{"formula": "BeO", "sg": "F-43m, No. 216", "xc": "PET-OMat-S+D3(BJ) (machine-learned potential)", "unit-cell volume (Z = 4) [Å³]": 55.20, "volume per atom [Å³]": 6.900}
{"formula": "Re2S3Se", "sg": "P3m1, No. 156", "xc": "PBE+D3(BJ)", "conventional cell volume [Å³]": 103.7, "number of formula units Z": 1, "volume per atom [Å³]": 17.29}
{"formula": "Pd5As3", "sg": "Pmc21, No. 26", "xc": "r2SCAN+rVV10", "unit cell volume (Z = 2) [Å³]": 259.0}
{"formula": "IrNiCuAl3", "sg": "P4mm, No. 99", "xc": "optB88-vdW", "conventional cell volume (6 atoms) [Å³]": 78.78}
{"formula": "InAl2P2Sb", "sg": "Cm", "xc": "r2SCAN meta-GGA", "unit cell volume [Å³]": 297.7, "number of atoms in the cell": 12, "volume per atom [Å³]": 24.81}
{"formula": "Ag2Sb", "sg": "P4/nmm", "xc": "PET-OMat-S (machine-learned potential)", "volume of the unit cell (Z = 2) [Å³]": 129.1}
{"formula": "SnO2", "sg": "P-3m1, No. 164", "xc": "r2SCAN+rVV10", "volume of the unit cell [Å³]": 39.48, "number of atoms in the cell": 3, "volume per atom [Å³]": 13.16}
{"formula": "Ti3C2Ge", "sg": "P63/mmc, No. 194", "xc": "r2SCAN meta-GGA", "unit cell volume [Å³]": 147.3, "number of atoms in the cell": 12}
{"formula": "MgZnSe2", "sg": "R3m, No. 160", "xc": "DFT-LDA", "unit cell volume (hexagonal axes) [Å³]": 288.2, "number of formula units Z": 3, "volume per atom [Å³]": 24.01}
{"formula": "Ag2CuSiSTe3", "sg": "Cm, No. 8", "xc": "r2SCAN meta-GGA", "volume of the conventional unit cell [Å³]": 418.7, "number of atoms in the cell": 16}
{"formula": "MgGa", "sg": "Pm-3m, No. 221", "xc": "optB86b-vdW", "unit-cell volume (2 atoms) [Å³]": 38.00}
{"formula": "BaCu3Cr4O12", "sg": "R-3, No. 148", "xc": "PBE+U", "cell volume (hexagonal axes) [Å³]": 627.6, "number of atoms in the cell": 60}
{"formula": "AlMo3O6", "sg": "P-62m, No. 189", "xc": "r2SCAN meta-GGA", "cell volume [Å³]": 107.4, "number of formula units Z": 1, "volume per atom [Å³]": 10.74}
{"formula": "ordered W0.5Mo0.5", "sg": "Cmmm, No. 65", "xc": "rev-vdW-DF2", "volume of the conventional unit cell (4 atoms) [Å³]": 63.05, "volume per atom [Å³]": 15.76}
{"formula": "SrPdRuGe2", "sg": "F222", "xc": "DFT (PBEsol)", "volume of the conventional unit cell [Å³]": 376.8, "number of formula units Z": 4}
{"formula": "BaAgTiTaO6", "sg": "F-43m, No. 216", "xc": "HSE06 hybrid DFT", "unit-cell volume (Z = 4) [Å³]": 498.8}